Calculated properties

beta-ZrNI | HSE06 with spin–orbit coupling | undoped conductivity σ along lattice vector a divided by scattering time τ at 600 K: 0.00036 ×10¹⁸ per Ω m s | undoped conductivity σ along lattice vector a divided by scattering time τ at 900 K: 0.019 ×10¹⁸ per Ω m s | undoped electrical conductivity over relaxation time along the c axis at 600 K: 3e-05 ×10¹⁸ per Ω m s | undoped electrical conductivity over relaxation time along the c axis at 900 K: 0.0013 ×10¹⁸ per Ω m s
Cs2UI5Br in Cm | r2SCAN+U shifted to the HSE06 gap | calculated onset energy in excess of the band gap E_g: 0.13 eV | lowest photon energy with direct absorption coefficient α_dir ≥ 10 μm⁻¹: 4.30 eV | direct absorption coefficient at 589 nm: 0.00 per μm | photovoltaic efficiency limit of a 0.5 μm film from direct optical transitions: 5.9 %